r2SCAN+U predicts that FeF2 in Pbca has an energy above hull (E_hull) of 29 meV/atom and a volumetric mass density of 4.60 g cm⁻³. Experimentally, FeF2 (rutile, P42/mnm) has a density of 4.28 g/cm³. HSE06 predicts that Ba2RuTlO6 in Fm-3m (at the lattice parameters of Ba2RuAlO6) has a mean distance to the closest neighbouring atom of 2.066 angstrom and a mean distance d_avg of the 6 nearest atoms from the Tl site of 2.072 angstrom. PBEsol+D3(BJ) gives Na2CdI4 in Cmmm a formation energy of -1.28 eV atom⁻¹. r2SCAN+rVV10 gives K4Au2SbP in Amm2 an energy separation between the two highest valence bands of 0.66 eV. r2SCAN predicts that B31 NiSi (at T = 600 K) (remark: metallic, and in good metals electrons carry most of the heat; by r2SCAN, their part is 79 W/(m K) at 300 K; the lattice part leaves out scattering by electrons, so may be too high) has a phonon thermal conductivity along the a axis of 5.5 W/m-K, a lattice thermal conductivity along [010] of 5.3 W/m-K and a lattice thermal conductivity along [001] of 5.9 W/m-K. HSE06 predicts that a S-on-In antisite (S(In)) in In2Se2S in C2/m (4i position, fractional coordinates 0.12, 0, 0.44) (remark: The perfect crystal gains by a distortion that a defect or a carrier set off in another calculation, so it is probably unstable at 0 K, and these numbers are for the undistorted form) has a (+/0) defect level above the top of the valence band of 1.02 eV, a donor ionization energy (+/0) of 0.97 eV, an acceptor ionization energy (0/-) of 1.02 eV and a (0/-) defect level below the bottom of the conduction band of 0.97 eV. HSE06 predicts that a (001)-oriented surface of AuSeO3 in P-1 (top layer a half layer of Au, then O, from the bulk band edges) has a surface ionization potential (IP) of 7.39 eV. r2SCAN gives La4Sn2Si in C2/m a La 5d contribution to N(EF) in states per eV per La atom of 0.65, a La 4f contribution to N(EF) in states per eV per La atom of 0.045, a Sn 5s contribution to N(EF) in states per eV per Sn atom of 0.010, a Sn 5p contribution to N(EF) in states per eV per Sn atom of 0.11 and a Si 3p contribution to N(EF) in states per eV per Si atom of 0.12. r2SCAN gives Sc4Au3Ge in R-3m a reflection dip wavelength λ_dip of 600 nm and a reflectivity at the bottom of the spectral dip of 37 %. r2SCAN gives YMg3Zn in P21/m an interband ε2 at 0.5 eV of 98, an interband ε2 at 0.75 eV of 56, an interband ε2 at 1 eV of 36, an interband ε2 at 1.25 eV of 24, an interband ε2 at 1.5 eV of 21 and an interband ε2 at 2 eV of 18. r2SCAN+rVV10 with HSE06 band edges predicts that a Se-on-Te antisite (Se(Te)) in Ba4In2Te2Se5 in P4/mbm (remark: further charges may be stable) has a (+/0) defect level above the top of the valence band of 0.14 eV and a donor ionization energy (+/0) of 2.52 eV. r2SCAN gives Ag16Cd7TcSi8O32 in P1 a maximum on-site magnetic moment of 1.82 μB, a magnetisation μ0M of 0.00 T and an E(lowest non-FM order) − E(FM) of -6 meV per magnetic atom. r2SCAN gives AlCrS3 in Pnma (at T = 300 K) a phonon thermal conductivity along the a axis of 11 W/m-K, a lattice thermal conductivity along [010] of 46 W/m-K and a lattice thermal conductivity along [001] of 12 W/m-K. r2SCAN predicts that Ba2Ni3CuSi2 in P3m1 has a bulk modulus B of 77 GPa. r2SCAN+rVV10 predicts that BaAuScSe3 in P21/m has an energy separation between the two highest valence bands of 0.50 eV. HSE06 gives Ag2CuAl6 in P-3m1 a formation energy of -0.04 eV atom⁻¹.